Simulation summary

InGa₄AlSb₆ (P3m1) by DFT-PBEsol → unit cell volume (12 atoms) 355.8 Å³
AuSbO2 (P63/mmc) by MACE-MPA-0 (machine-learned potential) → unit-cell volume 141.5 Å³, number of formula units Z 2
Sb₂TeS₂ (C2/m) by r2SCAN+rVV10 → volume of the unit cell 579.0 Å³, number of atoms in the cell 20
titanium(III) oxide (Cmcm) by r2SCAN+rVV10 → unit cell volume 188.6 Å³, number of formula units Z 4
Ti₆CoSe₂ (P6̄2m) by AM05 → unit cell volume (9 atoms) 134.9 Å³
NiNb2N4 (C2/m) by DFT-r2SCAN → conventional cell volume 1681 Å³, number of atoms in the cell 140
TiV₇O₁₂ (P1) by DFT-r2SCAN → unit cell volume (20 atoms) 200.4 Å³
zinc-blende BeS (F-43m) by r2SCAN+D3(BJ) → unit-cell volume (8 atoms) 113.9 Å³, volume per atom 14.23 Å³
lutetium (P6₃/mmc) by DFT-PBEsol → unit cell volume (2 atoms) 55.05 Å³
Fe₃Ti₅O₁₂ (P1) by r2SCAN+U → cell volume 213.0 Å³, number of formula units Z 1, volume per atom 10.65 Å³
rutile germanium dioxide by rigid-ion Morse (force field) → unit cell volume (Z = 2) 56.43 Å³
Sn₃S₂Te (Immm) by DFT-r2SCAN → cell volume 325.8 Å³, number of formula units Z 2
Hf₂Zr₄FeSn₂ (Amm2) by DFT-HSE06 → unit cell volume (Z = 2) 379.2 Å³, volume per atom 21.07 Å³
copper(II) fluoride (Pa3̄) by DFT-PBEsol → cell volume 122.3 Å³, number of atoms in the cell 12, volume per atom 10.19 Å³
LaPtAgAl₅ (Imm2) by DFT-r2SCAN → cell volume 304.0 Å³, number of atoms in the cell 16, volume per atom 19.00 Å³
Cr₆CSe₂ (C2/m) by DFT-r2SCAN → volume of the unit cell 223.3 Å³, number of atoms in the cell 18